[r²SCAN] Ce2Pd21Si6 (space group Fm-3m): net magnetic moment μ = 0.06 μ_B/atom
[r²SCAN] MoNi4Pt4 intermetallic (space group No. 139): net magnetic moment μ = 0.30 μ_B/atom
[r²SCAN+rVV10] bismuth mercury sulfide Bi2HgS4 (space group No. 12): net magnetic moment μ = 0.00 μ_B/atom
[r²SCAN] CoRh3Al4 intermetallic (space group No. 123): net magnetic moment μ = 0.06 μ_B/atom
[r²SCAN] iron copper sulfide FeCu4S4 (space group No. 121), +3% uniaxial strain along [001], other dimensions held: net magnetic moment μ = 0.44 μ_B/atom
[r²SCAN] La4Ga3Ge (space group Pmm2): net magnetic moment μ = 0.18 μ_B/atom
[WC] tantalum titanium oxide Ta3TiO8 (space group No. 121) (remark: doubtful: the run may have ended in a false, metastable or unconverged electronic or spin state): net magnetic moment μ = 0.06 μ_B/atom
[GGA-PBEsol] Ce6Si4S17 (space group No. 2): net magnetic moment μ = 0.22 μ_B/atom